Calculated properties

orthorhombic ordered Ba0.125Sr0.375Ca0.5 [Pmn2_1]
functional: DFT (r2SCAN)
NN Sr–Ca separation: 4.05 angstrom
distance between nearest calcium atoms: 4.07 angstrom
NN Ba–Ca separation: 4.08 angstrom

wurtzite ZnO [P63mc], -0.5% uniaxial strain along [1-100]
functional: DFT (r2SCAN)
minimum optical phonon frequency ω_min at the Γ point (imaginary modes negative): 91.26 1/cm
directionally averaged lattice thermal conductivity κL at 300 K: 49.55 W m⁻¹ K⁻¹
phonon thermal conductivity perpendicular to the c-axis at 300 K: 47.75 W m⁻¹ K⁻¹
c-axis lattice thermal conductivity at 300 K: 53.16 W m⁻¹ K⁻¹
average lattice thermal conductivity of the isotopically pure crystal at 300 K: 55.17 W m⁻¹ K⁻¹
lab value: unstrained ZnO (P63mc): thermal conductivity = 54 W/(m K) (single crystal, along c, 300 K); unstrained ZnO (wurtzite, P63mc): thermal conductivity = 60 W/(m K) (300 K), thermal conductivity = 60 W/(m K) (in the basal plane)

Sr2ScWO6 [P-1]
functional: r²SCAN+U shifted to the HSE06 gap
calculated absorption onset energy minus bandgap: 1.50 eV
absorption threshold for vertical transitions at α = 10 μm⁻¹: 2.68 eV
α_dir(589 nm): 0.35 per μm
ideal PCE at 0.5 μm absorber thickness (direct transitions only): 9.1 %

Mn3(PO4)2 [P21/c]
functional: hybrid DFT (HSE06)
size of the largest magnetic moment inside any manganese atomic sphere: 4.29 μ_B

BiIr2O6 [P-31m]
functional: DFT (r2SCAN)
elastic stiffness constant C11: 265 GPa
elastic stiffness constant C12: 151 GPa
elastic stiffness constant C13: 113 GPa
elastic stiffness constant C33: 140 GPa
elastic stiffness constant C44: 78.4 GPa
elastic stiffness constant C15: 5.8 GPa

CuSb4I11Br8Cl24 [P-1]
functional: rev-vdW-DF2
cell volume per atom: 33.2 Å^3/atom

RbCuO2 [Cmcm], at 600 K
functional: DFT (r2SCAN)
κL along a in a single 100 nm grain: 0.55 W m⁻¹ K⁻¹
lattice thermal conductivity κL of an individual 100 nm crystallite along the b axis: 0.94 W m⁻¹ K⁻¹
c-axis lattice thermal conductivity of a single 100 nm grain: 5.6 W m⁻¹ K⁻¹

cubic Li3Mn4PaO12 [Im-3]
functional: r²SCAN+U
Mn local moment: 2.60 μ_B
Pa local moment: 0.04 μ_B

tetragonal CuHg2GaTe4 [I-4]
functional: DFT (r2SCAN)
bulk modulus K: 47 GPa

CrB-type HfAl [Cmcm], (041) surface
functional: DFT-PBEsol
surface energy σ: 1.99 J m-2

orthorhombic KAuO2 [Cmcm]
functional: DFT (r2SCAN)
elastic stiffness constant C44: 23.6 GPa
elastic stiffness constant C55: 7.3 GPa
elastic stiffness constant C66: 7.1 GPa

EuAg2 [Imma]
functional: DFT (r2SCAN)
net magnetic moment μ: 2.37 μ_B/atom